Computed values

crystal, space group, method, remark, result
LuO3, "Cmcm, #63", r2SCAN meta-GGA, -, unit cell volume (Z = 4) 179.8 Å³
CsAsCl4, "Cmmm, #65", DFT-LDA, -, unit cell volume (Z = 2) 388.0 Å³
BS, C2/m, rev-vdW-DF2, -, unit cell volume 337.2 Å³; number of atoms in the cell 24
Zr5SeS3, "Cm, #8", DFT (PBEsol), -, unit cell volume (Z = 2) 364.4 Å³
Sc2In2N, "R-3m, #166", DFT (PBEsol), -, unit cell volume (hexagonal axes) 277.3 Å³; number of atoms in the cell 15
pyrite-type PtAs2, -, r2SCAN meta-GGA, -, unit cell volume (12 atoms) 217.0 Å³; volume per atom 18.08 Å³
α-cristobalite SiO2, -, r2SCAN meta-GGA, -, unit cell volume (Z = 4) 171.5 Å³
alpha-ZrPt, -, "PET-MAD (a learned potential that was trained on r²SCAN), at its own relaxed structure and not DFT's", -, unit cell volume (8 atoms) 153.4 Å³
Gd2OsB6, "Pbam, #55", r2SCAN meta-GGA, -, unit cell volume (36 atoms) 393.8 Å³
cubic HfO2, -, SevenNet-l3i5 (machine-learned potential), -, unit cell volume (12 atoms) 130.8 Å³
Li2TeS, Cm, DFT (PBEsol), doubtful: it relaxed to a cell whose proportions differ from the given one's by over 8%, unit cell volume 179.3 Å³; number of formula units Z 2
Sn2OF2, "C2/m, #12", rev-vdW-DF2, -, unit cell volume 373.4 Å³; number of atoms in the cell 20
Be2PN3, Cmc21, r2SCAN meta-GGA, -, unit cell volume 187.4 Å³; number of atoms in the cell 24
La2RhSi3, "Fmmm, #69", r2SCAN meta-GGA, -, unit cell volume (Z = 8) 1044 Å³; volume per atom 21.74 Å³
Zn2InAsN4, Pc, r2SCAN meta-GGA, -, unit cell volume 198.2 Å³; number of atoms in the cell 16
H4NiO2Cl2, "C2/m, #12", rSCAN, -, unit cell volume 207.8 Å³; number of formula units Z 2
InAl2P3, "I-4m2, #119", SCAN, -, unit cell volume 263.6 Å³; number of formula units Z 2
BiFeO3, "C2/m, #12", DFT (PBEsol), not the ground state, unit cell volume (Z = 12) 683.2 Å³; volume per atom 11.39 Å³
Ga4AsP3, Cm, DFT (PBEsol), -, unit cell volume 331.0 Å³; number of atoms in the cell 16
C22H32O4, P-1, r²SCAN+D3(BJ), -, unit cell volume 462.3 Å³; number of formula units Z 1
MgZnCd2Te4, "Cm, #8", MACE-MPA-0 (machine-learned potential), -, unit cell volume 550.4 Å³; number of atoms in the cell 16; volume per atom 34.40 Å³
AgPd2F5, "C2/m, #12", r2SCAN meta-GGA, -, unit cell volume (Z = 4) 457.9 Å³
Mn2Pd3, "I4/mmm, #139", r2SCAN meta-GGA, -, unit cell volume (10 atoms) 147.6 Å³
Rb3KSe2, "P-4m2, #115", WC, -, unit cell volume 245.2 Å³; number of atoms in the cell 6; volume per atom 40.86 Å³